compound, symmetry, theory, result
Fe7Rh3PdNi3, #99, DFT (PBEsol), cell volume V (Z = 1) 166.6 Å³; volume per atom 11.90 Å³
Ba2Au3Sn, #44, DFT (r2SCAN), cell volume (Z = 2) 365.6 Å³